Simulation summary

P4_2/mnm SnO2 (100)/Pn-3m SiC2N4 (100) interface, lattice match 4; r²SCAN+rVV10 with HSE06 band edges; VBO (SnO2 relative to SiC2N4): -1.12 eV; CBO (SnO2 relative to SiC2N4): -3.83 eV
I-42d CdSiAs2(101) on P63mc InN(11-20); r²SCAN+rVV10 with HSE06 band edges; VBO (CdSiAs2 relative to InN): 1.20 eV; CBO (CdSiAs2 relative to InN): 1.97 eV
C2/c BiO2 (100)/I4/mmm BaO2 (001) interface; r²SCAN+rVV10 with HSE06 band edges; VBO (BiO2 relative to BaO2): -1.31 eV; CBO (BiO2 relative to BaO2): -2.86 eV
Cmcm InBr (110)/R-3c Al2O3 (01-12) interface; r²SCAN+rVV10 with HSE06 band edges; VBO (InBr relative to Al2O3): 3.73 eV; CBO (InBr relative to Al2O3): -3.16 eV